Calculated properties

rhombohedral Cu₂LaSi (R-3m, no. 166) by HSE06 => conventional cell volume (hexagonal axes) 225.0 Å³, number of formula units Z 3
Au4Se4Br3Cl (P1) by PET-OMAD-S+D3(BJ) (machine-learned potential) => unit cell volume 295.5 Å³, number of atoms in the cell 12
monoclinic Al₃B₅N₈ (Cm, no. 8) by PBEsol => volume of the unit cell 241.0 Å³, number of formula units Z 2, volume per atom 7.530 Å³
cubic Co₇SrF₁₆ (Fm-3m, no. 225) by r2SCAN+U => unit cell volume (Z = 4) 1052 Å³